Simulation summary

Ba2Yb(BO3)2Cl in P21/m (at 600 K) was studied in r2SCAN meta-GGA, where its frequency at 50% cumulative lattice thermal conductivity equals 44 cm⁻¹ and its frequency at 90% cumulative lattice thermal conductivity equals 219 cm⁻¹.

Ca2Ta2O7 in Fd-3m (at 300 K) was studied in r2SCAN meta-GGA, where its frequency at 50% cumulative lattice thermal conductivity equals 69 cm⁻¹ and its frequency at 90% cumulative lattice thermal conductivity equals 247 cm⁻¹.

delafossite AgFeO₂ in R-3m, no. 166 (at T = 300 K) was studied in r²SCAN+U, where its frequency at 50% cumulative lattice thermal conductivity equals 94 cm⁻¹ and its frequency at 90% cumulative lattice thermal conductivity equals 229 cm⁻¹.

Within r2SCAN meta-GGA, K₂Ni₃S₄ in Fddd, no. 70 (at T = 300 K) is found to have a frequency at 50% cumulative lattice thermal conductivity of 62 cm⁻¹ and a frequency at 90% cumulative lattice thermal conductivity of 169 cm⁻¹.